Simulation summary

compound, space group, functional, remark, result
Gd3CsNa2S6, "C2/m, no. 12", HSE, another spin order may be lower, net moment 21.0 μB/formula unit
KUO2S, P4mm, r²SCAN, -, magnetic moment per formula unit 0.00 μB
magnesium polonide, "F-43m, no. 216", r2SCAN+rVV10, -, total spin moment 0.00 μB per formula unit
SrCaMoO5, "C2, no. 5", r²SCAN, -, total spin moment 0.00 μB/formula unit
Ca2I2O7, C2/m, r²SCAN, -, net magnetic moment 0.00 μB/formula unit
CaCoF4, "C2/c, no. 15", PBE+U, -, magnetic moment per formula unit 0.00 μB
NiFe, "R-3m, no. 166", optB88-vdW, -, magnetic moment per formula unit 3.12 μB
Cu24P8TeSe16S15, "P1, no. 1", r2SCANh, -, total magnetic moment 0.00 μB per formula unit
Bi5Ir2O12, C2/m, r²SCAN, -, total magnetic moment per formula unit 0.00 μB
Ba24RuV7O40, "Imm2, no. 44", r²SCAN, the magnetic order is undecided, magnetic moment 5.00 μB per formula unit
InGaF6, "R-3, no. 148", r²SCAN, -, magnetic moment 0.00 μB/formula unit
NaBaAgS2, "I-4m2, no. 119", HSE, -, total magnetic moment per formula unit 0.00 μB